DFT results

Calculations on HfTiSbP in P-3m1, trigonal with r²SCAN yield a ⟨q_Bader⟩(Hf) of 1.61 e, a ⟨q_Bader⟩(Ti) of 1.41 e, a ⟨q_Bader⟩(Sb) of -1.17 e and a ⟨q_Bader⟩(P) of -1.85 e. With r²SCAN, we obtain for Ti2Nb6Sn in C2/m, monoclinic a ⟨q_Bader⟩(Ti) of 0.93 e, a ⟨q_Bader⟩(Nb) of -0.14 e and a ⟨q_Bader⟩(Sn) of -1.05 e. Calculations on Fe2NiAl in F-43m, cubic with r²SCAN yield a ⟨q_Bader⟩(Fe) of -0.32 e, a ⟨q_Bader⟩(Ni) of -1.14 e and a ⟨q_Bader⟩(Al) of 1.79 e. Calculations on HfZr2TaN4 in P2/m, monoclinic with r²SCAN yield a ⟨q_Bader⟩(Hf) of 2.11 e, a ⟨q_Bader⟩(Zr) of 1.89 e, a ⟨q_Bader⟩(Ta) of 1.99 e and a ⟨q_Bader⟩(N) of -1.97 e. With r²SCAN, we obtain for PbO (lead monoxide) in P2_12_12_1, orthorhombic a ⟨q_Bader⟩(Pb) of 1.24 e and a ⟨q_Bader⟩(O) of -1.24 e. With r2SCAN+U, we obtain for Pr4V5Si4O22 in P-1, triclinic a ⟨q_Bader⟩(Pr) of 2.29 e, a ⟨q_Bader⟩(V) of 2.02 e, a ⟨q_Bader⟩(Si) of 3.33 e and a ⟨q_Bader⟩(O) of -1.48 e. Calculations on LiPbCrO4 in Imma with r2SCAN+U yield a ⟨q_Bader⟩(Li) of 0.91 e, a ⟨q_Bader⟩(Pb) of 2.05 e, a ⟨q_Bader⟩(Cr) of 1.87 e and a ⟨q_Bader⟩(O) of -1.21 e. With r²SCAN, we obtain for ZnGeF6 in P-31c a ⟨q_Bader⟩(Zn) of 1.58 e, a ⟨q_Bader⟩(Ge) of 2.82 e and a ⟨q_Bader⟩(F) of -0.73 e. Calculations on MgNpS3 in P2_1/m, monoclinic with r²SCAN yield a ⟨q_Bader⟩(Mg) of 1.70 e, a ⟨q_Bader⟩(Np) of 2.06 e and a ⟨q_Bader⟩(S) of -1.26 e. Calculations on Re4Si7 in Cm, monoclinic with r²SCAN yield a ⟨q_Bader⟩(Re) of -0.73 e and a ⟨q_Bader⟩(Si) of 0.42 e. Calculations on Y4CO2N in I4/mmm, tetragonal with r²SCAN yield a ⟨q_Bader⟩(Y) of 1.86 e, a ⟨q_Bader⟩(C) of -2.31 e, a ⟨q_Bader⟩(O) of -1.55 e and a ⟨q_Bader⟩(N) of -2.02 e. Calculations on C6H11O5N in P1, triclinic with r2SCAN+rVV10 yield a ⟨q_Bader⟩(C) of 0.65 e, a ⟨q_Bader⟩(H) of 0.31 e, a ⟨q_Bader⟩(O) of -1.23 e and a ⟨q_Bader⟩(N) of -1.12 e. With r2SCAN+rVV10, we obtain for Na4SnSe4 in P-42_1c, tetragonal a ⟨q_Bader⟩(Na) of 0.85 e, a ⟨q_Bader⟩(Sn) of 1.28 e and a ⟨q_Bader⟩(Se) of -1.17 e. Calculations on MnRh4Zn2Sn in P4/mmm, tetragonal with r²SCAN yield a ⟨q_Bader⟩(Mn) of 0.88 e, a ⟨q_Bader⟩(Rh) of -0.65 e, a ⟨q_Bader⟩(Zn) of 0.45 e and a ⟨q_Bader⟩(Sn) of 0.81 e. Calculations on Cu4TeSe2S in I-4, tetragonal with r²SCAN yield a ⟨q_Bader⟩(Cu) of 0.46 e, a ⟨q_Bader⟩(Te) of -0.07 e, a ⟨q_Bader⟩(Se) of -0.52 e and a ⟨q_Bader⟩(S) of -0.74 e. Calculations on Ce4NbO10 in R-3m, rhombohedral with r2SCAN+U yield a ⟨q_Bader⟩(Ce) of 2.38 e, a ⟨q_Bader⟩(Nb) of 2.84 e and a ⟨q_Bader⟩(O) of -1.24 e. Calculations on NiRh5Ga4 in P4/mmm, tetragonal with r²SCAN yield a ⟨q_Bader⟩(Ni) of 0.27 e, a ⟨q_Bader⟩(Rh) of -0.60 e and a ⟨q_Bader⟩(Ga) of 0.68 e. With r²SCAN, we obtain for Ca3Rh4Ga4 in I-43m a ⟨q_Bader⟩(Ca) of 1.41 e, a ⟨q_Bader⟩(Rh) of -1.00 e and a ⟨q_Bader⟩(Ga) of -0.06 e. With r2SCAN+rVV10, we obtain for CsK2ZrCl8 in P2/m, monoclinic a ⟨q_Bader⟩(Cs) of 0.89 e, a ⟨q_Bader⟩(K) of 0.87 e, a ⟨q_Bader⟩(Zr) of 2.45 e and a ⟨q_Bader⟩(Cl) of -0.63 e. With r²SCAN, we obtain for Ac2CdOsO8 in P-1, triclinic a ⟨q_Bader⟩(Cd) of 1.22 e, a ⟨q_Bader⟩(Ac) of 2.35 e, a ⟨q_Bader⟩(Os) of 2.91 e and a ⟨q_Bader⟩(O) of -1.10 e. Calculations on SrAg6Au6 in Immm with r²SCAN yield a ⟨q_Bader⟩(Sr) of 1.50 e, a ⟨q_Bader⟩(Ag) of 0.09 e and a ⟨q_Bader⟩(Au) of -0.34 e. With r²SCAN, we obtain for Pd6CuBi in P4/mmm a ⟨q_Bader⟩(Pd) of -0.17 e, a ⟨q_Bader⟩(Cu) of 0.29 e and a ⟨q_Bader⟩(Bi) of 0.71 e. Calculations on ZrPdSb in Pnma, orthorhombic with r²SCAN yield a ⟨q_Bader⟩(Zr) of 1.44 e, a ⟨q_Bader⟩(Pd) of -0.81 e and a ⟨q_Bader⟩(Sb) of -0.64 e. Calculations on Sc2Ni6P5 in I4/mmm, tetragonal with r²SCAN yield a ⟨q_Bader⟩(Sc) of 1.62 e, a ⟨q_Bader⟩(Ni) of 0.03 e and a ⟨q_Bader⟩(P) of -0.68 e.